r2SCAN predicts that Ta2NbMo3 in P4/mmm has a CIE L* of 77, a colour parameter a* of 3, a CIELAB yellow-blue coordinate b* of 0.00 and a C*$_{ab}$ of 3.
r2SCAN predicts that rhombohedral Al$_{6}$Ga$_{12}$Zn in R$\bar{3}$ has a CIE L* of 92, a colour parameter a* of 0.00, a CIELAB yellow-blue coordinate b* of 2 and a C*$_{ab}$ of 2.
r2SCAN gives monoclinic Al$_{2}$Au$_{4}$Ag$_{5}$ in P2/m a CIE L* of 87, a colour parameter a* of -1, a CIELAB yellow-blue coordinate b* of 4 and a C*$_{ab}$ of 4.
r2SCAN predicts that YZnGa in Immm has a CIE L* of 72, a colour parameter a* of 8, a CIELAB yellow-blue coordinate b* of 3 and a C*$_{ab}$ of 9.
r2SCAN gives tetragonal SnGa$_{9}$Mg$_{2}$ in P4/mmm a CIE L* of 96, a colour parameter a* of 0.00, a CIELAB yellow-blue coordinate b* of 0.00 and a C*$_{ab}$ of 0.00.
r2SCAN gives tetragonal SnRh$_{5}$Mg$_{2}$B$_{2}$ in P4/mbm a CIE L* of 76, a colour parameter a* of -1, a CIELAB yellow-blue coordinate b* of 5 and a C*$_{ab}$ of 6.
r2SCAN predicts that tetragonal BiMg$_{8}$ in I4/mmm has a CIE L* of 92, a colour parameter a* of 0.00, a CIELAB yellow-blue coordinate b* of 0.00 and a C*$_{ab}$ of 0.00.
r2SCAN gives orthorhombic OsHoB$_{2}$ in Pnma a CIE L* of 75, a colour parameter a* of -1, a CIELAB yellow-blue coordinate b* of 2 and a C*$_{ab}$ of 3.
r2SCAN gives orthorhombic CuTi$_{6}$C$_{4}$ in Cmcm a CIE L* of 72, a colour parameter a* of 1, a CIELAB yellow-blue coordinate b* of -3 and a C*$_{ab}$ of 3.
r2SCAN predicts that ScZnSn in P63/mmc has a CIE L* of 76, a colour parameter a* of 3, a CIELAB yellow-blue coordinate b* of 0.00 and a C*$_{ab}$ of 3.
r2SCAN gives tetragonal PdMn$_{4}$V$_{5}$ in P4/mmm a CIE L* of 76, a colour parameter a* of 3, a CIELAB yellow-blue coordinate b* of 0.00 and a C*$_{ab}$ of 3.
r2SCAN predicts that tetragonal RhYSb$_{2}$ in P4/nmm has a CIE L* of 77, a colour parameter a* of 6, a CIELAB yellow-blue coordinate b* of 4 and a C*$_{ab}$ of 7.
r2SCAN gives Zr2Rh2In in P4/mbm a CIE L* of 78, a colour parameter a* of 0.00, a CIELAB yellow-blue coordinate b* of 3 and a C*$_{ab}$ of 3.
r2SCAN predicts that tetragonal Co$_{2}$YbSi$_{2}$ in I4/mmm has a CIE L* of 73, a colour parameter a* of 8, a CIELAB yellow-blue coordinate b* of 6 and a C*$_{ab}$ of 10.
r2SCAN gives Fe7Ge in I4/mmm a CIE L* of 81, a colour parameter a* of 0.00, a CIELAB yellow-blue coordinate b* of 3 and a C*$_{ab}$ of 3.
r2SCAN predicts that hexagonal Al$_{3}$Ni$_{2}$Y in P6/mmm has a CIE L* of 73, a colour parameter a* of 1, a CIELAB yellow-blue coordinate b* of -3 and a C*$_{ab}$ of 3.